Calculated properties

VMnPd$_3$ [#15] / r²SCAN / ρλ product along the least favorable axis: 27.9 ×10⁻¹⁶ Ω m²